First-principles data

r²SCAN run on PbBeF4 (I41/amd) finished: splitting of the top two valence bands = 0.00 eV